First-principles data

Compound & Symmetry & Functional & Result \\
\hline
YRhPdGe$_{2}$ & P4/nmm, No. 129 & r2SCAN & Y-4d N(E$_{F}$) per eV per Y atom 0.60; Rh-4d N(E$_{F}$) per eV per Rh atom 0.30; Pd-4d N(E$_{F}$) per eV per Pd atom 0.18; Ge-4s N(E$_{F}$) per eV per Ge atom 0.055; Ge-4p N(E$_{F}$) per eV per Ge atom 0.26 \\
La$_{2}$Rh$_{5}$InB$_{2}$ & P4/mbm, No. 127 & r2SCAN & La-5d N(E$_{F}$) per eV per La atom 0.22; La-4f N(E$_{F}$) per eV per La atom 0.028; Rh-4d N(E$_{F}$) per eV per Rh atom 0.40; In-5s N(E$_{F}$) per eV per In atom 0.038; In-5p N(E$_{F}$) per eV per In atom 0.32; B-2p N(E$_{F}$) per eV per B atom 0.19 \\
Ba4SrMg5 & P4/mmm & r2SCAN & Ba-5d N(E$_{F}$) per eV per Ba atom 1.04; Sr-4d N(E$_{F}$) per eV per Sr atom 0.96 \\
Ca$_{3}$In$_{12}$Sn & P4/mmm, No. 123 & r2SCAN & Ca-3d N(E$_{F}$) per eV per Ca atom 0.42; In-5s N(E$_{F}$) per eV per In atom 0.11; In-5p N(E$_{F}$) per eV per In atom 0.34; Sn-5s N(E$_{F}$) per eV per Sn atom 0.11; Sn-5p N(E$_{F}$) per eV per Sn atom 0.41 \\
Y$_{7}$BiSe$_{5}$ & Cmcm, No. 63 & r2SCAN+rVV10 & Y-4d N(E$_{F}$) per eV per Y atom 0.79; Bi-6s N(E$_{F}$) per eV per Bi atom 0.010; Bi-6p N(E$_{F}$) per eV per Bi atom 0.067; Se-4p N(E$_{F}$) per eV per Se atom 0.062 \\
Ba$_{3}$Au$_{2}$As$_{4}$ & C2/m, No. 12 & r2SCAN+rVV10 & Ba-5d N(E$_{F}$) per eV per Ba atom 0.040; Au-5d N(E$_{F}$) per eV per Au atom 0.030; As-4s N(E$_{F}$) per eV per As atom 0.010; As-4p N(E$_{F}$) per eV per As atom 0.13 \\
SrAg$_{8}$Zn$_{4}$ & I4/mmm, No. 139 & r2SCAN & Sr-4d N(E$_{F}$) per eV per Sr atom 0.67; Ag-4d N(E$_{F}$) per eV per Ag atom 0.041; Zn-3d N(E$_{F}$) per eV per Zn atom 0.007 \\
YZn$_{3}$Ga$_{2}$ & Immm, No. 71 & r2SCAN & Y-4d N(E$_{F}$) per eV per Y atom 0.48; Zn-3d N(E$_{F}$) per eV per Zn atom 0.007; Ga-4s N(E$_{F}$) per eV per Ga atom 0.037; Ga-4p N(E$_{F}$) per eV per Ga atom 0.20 \\
TaCo$_{3}$In$_{2}$ & P4/mmm, No. 123 & r2SCAN & Ta-5d N(E$_{F}$) per eV per Ta atom 0.46; Co-3d N(E$_{F}$) per eV per Co atom 0.33; In-5s N(E$_{F}$) per eV per In atom 0.030; In-5p N(E$_{F}$) per eV per In atom 0.13 \\
TiPt$_{12}$In$_{3}$ & P4/mmm, No. 123 & r2SCAN & Ti-3d N(E$_{F}$) per eV per Ti atom 0.32; Pt-5d N(E$_{F}$) per eV per Pt atom 0.77; In-5s N(E$_{F}$) per eV per In atom 0.11; In-5p N(E$_{F}$) per eV per In atom 0.095 \\
CaLaSn & P4/nmm, No. 129 & r2SCAN & Ca-3d N(E$_{F}$) per eV per Ca atom 0.22; La-5d N(E$_{F}$) per eV per La atom 0.59; La-4f N(E$_{F}$) per eV per La atom 0.055; Sn-5s N(E$_{F}$) per eV per Sn atom 0.004; Sn-5p N(E$_{F}$) per eV per Sn atom 0.22 \\
Cr$_{2}$Ni$_{13}$ & P-1, No. 2 & r2SCAN & Cr-3d N(E$_{F}$) per eV per Cr atom 1.16; Ni-3d N(E$_{F}$) per eV per Ni atom 1.07 \\